compound  space group  functional  result
TaVSi  Pnma  PBEsol  cell volume V 171.4 Å³; number of atoms in the cell 12; volume per atom 14.28 Å³
Zn4SnSiGe2P8  Cm  r²SCAN  cell volume (32 atoms) 654.0 Å³
LuRuRhSn  F-43m  r²SCAN  unit-cell volume 274.2 Å³; number of formula units Z 4
Al4NP2Sb  Pm, #6  r²SCAN  cell volume (Z = 1) 154.0 Å³
LaCoGe (lanthanum cobalt germanide)  P4/nmm, #129  MACE-MPA-0 (machine-learned potential)  unit-cell volume 125.3 Å³; number of atoms in the cell 6; volume per atom 20.88 Å³
SrZn2N2 (strontium zinc nitride)  Pnma, #62  r²SCAN  conventional cell volume (20 atoms) 263.2 Å³
Lu2TaNbO8 (lutetium tantalum niobium oxide)  P-1, #2  PBEsol  unit-cell volume 281.4 Å³; number of formula units Z 2; volume per atom 11.72 Å³
Rb2HgF2  P4/nmm  r²SCAN  unit cell volume (10 atoms) 249.1 Å³
BaAu2GeTe4  I222  r²SCAN+rVV10  conventional cell volume (16 atoms) 525.3 Å³
barium tellurite  P21/m, #11  r²SCAN+D3  conventional cell volume 184.1 Å³; number of atoms in the cell 10; volume per atom 18.41 Å³
tetragonal titanium beryllide  -  PBE  unit cell volume (26 atoms) 222.8 Å³; volume per atom 8.570 Å³
zinc oxide  P3m1, #156  PET-OMAD-S (machine-learned potential)  unit cell volume (Z = 6) 141.6 Å³
La2ScInO6 (lanthanum scandium indium oxide)  P21/c, #14  r²SCAN  conventional cell volume 273.9 Å³; number of formula units Z 2
Co4CuC4 (cobalt copper carbide)  P-3m1, #164  r²SCAN  cell volume 554.6 Å³; number of atoms in the cell 54
Ca2InGe (calcium indium germanide)  Amm2, #38  r²SCAN  cell volume (8 atoms) 222.6 Å³
intermetallic Y2ScIn3  P4/mmm, #123  r²SCAN  unit cell volume 150.4 Å³; number of formula units Z 1